DFT (r2SCAN) predicts that YPt3P (I4mm) (remark: metallic, and in good metals electrons carry most of the heat) has an electronic contribution to the thermal conductivity at 300 K (Wiedemann–Franz law) of 31 W/(m·K), a B/G of 2.78, a longitudinal sound velocity vL of 4.49 km/s, a transverse sound velocity of 2.21 km/s, a mean sound velocity vm of 2.48 km/s, a θ_Debye of 286 K and a minimum lattice thermal conductivity κ_min of 0.74 W/(m·K).
r2SCAN with spin–orbit coupling predicts that AuOF (R-3) has a bandgap (r2SCAN, SOC included) of 1.87 eV.
DFT (r2SCAN) predicts that GaInZrSc (P4mm) has an elastic modulus c11 of 118 GPa, an elastic modulus c12 of 77.7 GPa, an elastic modulus c13 of 70.8 GPa, an elastic modulus c33 of 136 GPa, an elastic modulus c44 of 70.3 GPa and an elastic modulus c66 of 37.0 GPa.
hybrid DFT (HSE06) predicts that the point defect Hf_Ge in hafnium germanate (HfGeO4) (I41/a) has a (+3/+2) triple donor level above the valence band of 0.29 eV and a (+3/+2) triple donor level below the conduction band of 5.95 eV.
HSE06 with spin–orbit coupling gives BiMgSrF (P4/nmm) a Seebeck coefficient along a at zero doping and T = 600 K of -56 uV/K, a Seebeck coefficient along a at zero doping and T = 900 K of -33 uV/K, a thermopower S (undoped, c direction, 600 K) of -770 uV/K and a thermopower S (undoped, c direction, 900 K) of -620 uV/K.
DFT (r2SCAN) gives Zn3Au4MgSr2 (P-4m2) an ε2 at 3 eV excluding the intraband (Drude) term of 4.4 and an ε2 at 5 eV excluding the intraband (Drude) term of 4.7.
DFT (r2SCAN) predicts that Al3BNP3 (P1) has a volume of 15.6 Å³ per atom.
DFT (r2SCAN) gives HfVB3 (Cmcm) an ε2 at 3 eV excluding the intraband (Drude) term of 16 and an ε2 at 5 eV excluding the intraband (Drude) term of 10.